Compound & Symmetry & Functional & Result \\
\hline
Sn$_{2}$FeNbO$_{6}$ & No. 123 & PBEsol & conventional cell volume 121.5 Å³; number of atoms in the cell 10 \\
NbNiB$_{2}$ & No. 62 & r²SCAN+rVV10 & conventional cell volume 152.1 Å³; number of formula units Z 4 \\
TiNb & R-3m & PET-OMat-S (machine-learned potential) & conventional cell volume (hexagonal axes) 108.7 Å³; number of atoms in the cell 6; volume per atom 18.12 Å³ \\
GeSbTe$_{3}$ & No. 148 & rVV10 & conventional cell volume (hexagonal axes, 30 atoms) 1011 Å³ \\
LaZr$_{2}$N$_{3}$ & No. 139 & r²SCAN+SOC & conventional cell volume (12 atoms) 169.9 Å³ \\
Ti$_{2}$CO & No. 123 & PBEsol & conventional cell volume 38.51 Å³; number of formula units Z 1 \\
In$_{2}$WO$_{6}$ & No. 13 & r2SCAN & conventional cell volume 436.3 Å³; number of formula units Z 4; volume per atom 12.12 Å³ \\
NaOH & No. 11 & LDA & conventional cell volume (6 atoms) 55.85 Å³ \\
Pb3SSe2 & Immm & PET-MAD-S 1.6 (machine-learned potential) & conventional cell volume (12 atoms) 343.5 Å³; volume per atom 28.63 Å³ \\
YRhC2 & Amm2 & r2SCAN & conventional cell volume 106.7 Å³; number of formula units Z 2 \\
Ti$_{3}$GaC & No. 221 & r2SCAN & conventional cell volume (5 atoms) 71.49 Å³ \\
SnPb6GeSe8 & Cm & rVV10 & conventional cell volume 1007 Å³; number of formula units Z 2 \\
HfZr$_{3}$O$_{6}$Te$_{2}$ & No. 99 & r²SCAN+rVV10 & conventional cell volume 183.4 Å³; number of formula units Z 1 \\
I-AuBr & - & PBEsol+D3(BJ) & conventional cell volume (Z = 8) 404.5 Å³ \\
Ti$_{4}$CoGa$_{3}$ & No. 123 & HSE12 & conventional cell volume 118.0 Å³; number of atoms in the cell 8; volume per atom 14.75 Å³ \\
MnFe3 & P-6m2 & r2SCAN & conventional cell volume (Z = 1) 39.91 Å³ \\
Pb$_{2}$AlOsO$_{6}$ & No. 148 & r2SCAN & conventional cell volume (hexagonal axes) 353.7 Å³; number of formula units Z 3 \\
NbZrSi$_{2}$O$_{8}$ & No. 119 & PET-OMAD-S (machine-learned potential) & conventional cell volume 257.0 Å³; number of atoms in the cell 24; volume per atom 10.71 Å³ \\
ScSI & No. 59 & r²SCAN+rVV10 & conventional cell volume 176.8 Å³; number of formula units Z 2 \\
pyrochlore Lu$_{2}$V$_{2}$O$_{7}$ & No. 227 & r2SCAN & conventional cell volume 969.8 Å³; number of atoms in the cell 88 \\
BeMg$_{3}$Te$_{4}$ & No. 215 & PBEsol & conventional cell volume (Z = 1) 241.8 Å³; volume per atom 30.22 Å³ \\
Zn2GeO4 & P4122 & r2SCAN & conventional cell volume (28 atoms) 292.0 Å³ \\
B$_{3}$Sb$_{2}$As & No. 44 & PBEsol & conventional cell volume (12 atoms) 197.0 Å³ \\
Ra3Hf2Se7 & I4/mmm & r²SCAN+rVV10 & conventional cell volume (24 atoms) 732.0 Å³; volume per atom 30.50 Å³ \\